Simulation summary

Co2Pd3Si10 in I4/mmm, tetragonal
functional: MACE-MPA-0 (machine-learned potential)
unit cell volume (30 atoms): 445.1 Å³